Calculated properties

r2SCAN+rVV10 with HSE06 band edges predicts that Sb$_2$Te$_3$/MoS$_2$ bilayer has an electron barrier from the lower sheet into the upper of -0.380 eV.